First-principles data

According to HSE06+BSE, Na2LiRhH6 (space group P-3m1) ((0001) biaxial strain, ε = +0.8%) has a photon energy of the first optically allowed exciton resonance of 3.644 eV and a n(589 nm) with excitonic effects of 2.056.